Simulation summary

With r²SCAN+U, we obtain for Sr2NiHfO6 (Fm-3m, #225) a heat of formation of -2.74 eV atom⁻¹.

With DFT-r2SCAN, we obtain for CaBi2TcO6 (P21/c) a heat of formation of -1.81 eV atom⁻¹.

With r²SCAN+rVV10, we obtain for C15H18N4O3 (P2_1, #4) a heat of formation of -0.14 eV atom⁻¹.

Calculations on La2NiCu (P2_1/m, #11) with OFR2 (remark: doubtful: it includes the strain energy of another functional's geometry) yield a heat of formation of -0.24 eV atom⁻¹.